orthorhombic PdGe (101) covered by bcc Na (110)
functional: r²SCAN+rVV10
ideal work of separation: 1.47 J/m2
shortest interatomic distance across the interface: 2.82 angstrom
Φ(Na) − Φ(PdGe): -1.98 eV

Fm-3m LiI(100) on Cmc21 Ag2GeS3(100)
functional: r²SCAN+rVV10
ideal work of separation: 0.226 J/m2
shortest interatomic distance across the interface: 2.62 angstrom
interface dipole potential: -0.338 eV

rhombohedral AlF<sub>3</sub> (0001) covered by rhombohedral CaGa<sub>2</sub>As<sub>2</sub> (10-14)
functional: r²SCAN+rVV10
ideal work of separation: 0.669 J/m2
shortest interatomic distance across the interface: 2.07 angstrom
interface dipole potential: -2.78 eV

hexagonal MoSe<sub>2</sub> (0001) covered by rhombohedral Sb<sub>2</sub>Te<sub>3</sub> (0001)
functional: r²SCAN+rVV10
ideal work of separation: 0.272 J/m2
shortest interatomic distance across the interface: 3.64 angstrom
interface dipole potential: -0.0450 eV

rhombohedral InF<sub>3</sub> (0001) covered by cubic MgAu (110)
functional: r²SCAN+rVV10
remark: this method failed a lab check: work of separation
ideal work of separation: 1.65 J/m2

cubic PbTe (111) covered by trigonal SrMg<sub>2</sub>Bi<sub>2</sub> (0001), lattice match 3
functional: r²SCAN+rVV10
ideal work of separation: 0.846 J/m2
shortest interatomic distance across the interface: 2.85 angstrom
interface dipole potential: -0.460 eV

cubic Sc<sub>3</sub>InN (100) covered by tetragonal Mo<sub>5</sub>Si<sub>3</sub> (100)
functional: r²SCAN+rVV10
ideal work of separation: 3.29 J/m2
shortest interatomic distance across the interface: 2.16 angstrom
Φ(Mo<sub>5</sub>Si<sub>3</sub>) − Φ(Sc<sub>3</sub>InN): 0.96 eV

Pm-3m ScAl3(111) on R-3m Bi2Se3(0001)
functional: r²SCAN+rVV10
remark: this method failed a lab check: work of separation
ideal work of separation: 0.71 J/m2